Computed values

crystal, space group, method, remark, result
tetragonal HfNi9Sn2, #123, r2SCAN meta-GGA, -, bulk modulus 191 GPa
triclinic AgCd3InS5 (021), #1, r²SCAN+rVV10, a learned potential puts a cut that couldn't be used 0.07 J/m² lower, surface semilocal electron affinity 4.91 eV; surface semilocal ionisation energy 6.08 eV